Calculations on electron transport in Li5GaS4 (P21/m) with r²SCAN+SOC yield a highest power factor over relaxation time (300 K) of 5.2 ×10¹⁰ W/(m K² s), a highest power factor over relaxation time (600 K) of 14 ×10¹⁰ W/(m K² s) and a highest power factor over relaxation time (900 K) of 24 ×10¹⁰ W/(m K² s).
With DFT (r2SCAN), we obtain for nickel-magnesium-silicon metallic glass (69 at.% Ni, 12 at.% Mg and 19 at.% Si) (remark: a learned potential made the glass) a density of 6.97 g/cm³.